Simulation summary

When CrPd3Au4 (space group Immm) is calculated with DFT (r2SCAN), the formation energy is -0.14 eV per atom. When Ti4Si3Pd (space group #123) is calculated with PET-MAD-S 1.6 (machine-learned potential), the formation energy is -0.61 eV per atom. When the sodium molybdenum oxide Na2MoO4 (space group #227) is calculated with DFT (r2SCAN), the formation energy is -2.24 eV per atom. In the lab, it shows a formation enthalpy of -1466 kJ/mol (298 K). When Mg3B4O (space group #156) is calculated with DFT (r2SCAN), the formation energy is -0.80 eV per atom. We ran DFT-PBEsol on Al4NP2As (space group #38) and found that its formation energy is -0.52 eV per atom. We ran DFT (r2SCAN) on TiNb6Pt (space group Amm2) and found that its formation energy is -0.24 eV per atom. We ran r²SCAN+rVV10 on At3Cl2 (space group #1) and found that its formation energy is -0.22 eV per atom. When LaBiO2Se (space group #11) is calculated with hybrid DFT (HSE06), the formation energy is -2.07 eV per atom. When Mg2Au2AsSb (space group #156) is calculated with MACE-MPA-0 (machine-learned potential), the formation energy is -0.32 eV per atom. When Ba4Nb3O10 (space group I4/mmm) is calculated with DFT (r2SCAN), the formation energy is -3.08 eV per atom. When the titanium aluminum carbide Ti3AlC (space group #63) is calculated with DFT (r2SCAN), the formation energy is -0.66 eV per atom. We ran r²SCAN+U on the copper manganese scandium oxide Cu5MnSc6O13 (space group #187) and found that its formation energy is -2.73 eV per atom.